DFT results

r2SCAN gives the (112) surface of YCoC (P42/mmc) a workfunction of 3.04 eV.

r2SCAN predicts that AlPd7Ca2 (115) (P4/mmm, #123) has a workfunction of 3.91 eV.

r2SCAN gives a (100) thin film of Ag6Pt5 (~9 Å thick ({211} of the parent cubic lattice), outermost Pt replaced by Pd) a workfunction of 4.68 eV.

r2SCAN gives the (100) surface of Ta4Rh5 (I4/mmm) (ending in half a plane of Ta2Rh over 2 Rh) a workfunction of 4.26 eV.

r2SCAN predicts that the Vac_Si[0] defect in a sheet of Hf2SiAsTe2 (supercell of 54 atoms) (remark: doubtful) has a workfunction of 4.53 eV.

r2SCAN predicts that the (110) face of khatyrkite (copper dialuminide) (outermost layer Al, subsurface 2 Cu) has a workfunction of 4.38 eV.

r2SCAN predicts that Pt2LaBa3O9 (001) (C2/c, #15) (outermost layer La, subsurface O) has a workfunction of 2.29 eV.

r2SCAN gives the (0001) surface of Al2IrO6 (P-31c) a workfunction of 7.63 eV.

HSE06 predicts that IrLaGe (001) (P2_13, #198) (9.7 Å thick film) has a workfunction of 3.47 eV.

PBEsol gives a (010) film of Sc6Au5Ag (about 7 Å thick ({110} on the underlying cubic axes), with Pd for the outermost Au) a workfunction of 3.49 eV.

r²SCAN+rVV10 gives the (001) surface of Y5PTe5 (C2/m) (ending in half a plane of Te over Te and Y) a workfunction of 4.22 eV.

r2SCAN gives the (301) surface of MgZr8 (I4/mmm) a workfunction of 4.13 eV.

r2SCAN predicts that ZnIr3Ca3 (100) (Cmcm, #63) (outermost layer ZnIr3Ca3, subsurface ZnIr3Ca3) has a workfunction of 3.46 eV.

r2SCAN gives MoScSi (10-10) (P-62m, #189) a workfunction of 3.60 eV.

r2SCAN predicts that Tl5CdZrLu (112) (P4/mmm, #123) has a workfunction of 3.97 eV.

r2SCAN gives the (100) surface of La3Rh4Sn13 (Pm-3n) (ending in La2Sn5 over 2 Sn) a workfunction of 3.58 eV.

vdW-DF3-opt2 gives Pd3HfSc2Ge3 (010) (Amm2, #38) (17.4 Å thick film) a workfunction of 3.79 eV.

r²SCAN+D3(BJ) gives a nanosheet of Nb2TiSnS8 (C2, #5) (2 ML) a workfunction of 5.62 eV.

r2SCAN gives Al3FeTc2 (012) (Pmmm, #47) a workfunction of 4.36 eV.

MS0 gives the (110) surface of AuAg4 (I4/mmm) (8.1 Å film) a workfunction of 4.29 eV.

r2SCAN gives AlB2-type zirconium boride (10-12) (P6/mmm, #191) a workfunction of 3.85 eV. Experiment gives ZrB2 (P6/mmm) a work function of 3.74 eV (298 K).

PBEsol gives Co2RhMo (11-20) (P3m1, #156) (4.0 Å thick film) a workfunction of 4.44 eV.

r2SCAN gives Fe5GeB2 (102) (I4/mcm, #140) a workfunction of 4.63 eV.

r2SCAN predicts that HgY3S (103) (Pnma, #62) has a workfunction of 3.25 eV.

PBEsol predicts that the (100) surface of YCoSb2 (P4/nmm) (8.5 Å film) has a workfunction of 3.97 eV.

r2SCAN gives AgCaGe2 (010) (P2_1/m, #11) (8.5 Å thick film) a workfunction of 4.04 eV.

r2SCAN gives the (100) surface of Zr2O (Pbcn) a workfunction of 4.10 eV.

r2SCAN gives the (101) surface of HfTaC (Pnma) a workfunction of 3.95 eV.

r2SCAN predicts that GdLa3O (111) (Pm-3m, #221) has a workfunction of 3.23 eV.

r2SCAN gives the (100) surface of ZrCuSi2 (P4/nmm) (7.4 Å film) a workfunction of 4.37 eV.

r²SCAN+rVV10 gives the (100) surface of Ni2InSn2 (Pmmn) (6.6 Å film) a workfunction of 4.58 eV.

r²SCAN+U gives CdIr5NiMgB2 (010) (Cmmm, #65) (NSP calculation) a workfunction of 5.04 eV.